| formula | symmetry | method | CIELAB lightness L* | color coordinate a* | colour coordinate b* | CIELAB chroma C* |
|---|---|---|---|---|---|---|
| monoclinic NaGe₆As₆ | C2/m | r2SCAN | 66 | 0.00 | -5 | 5 |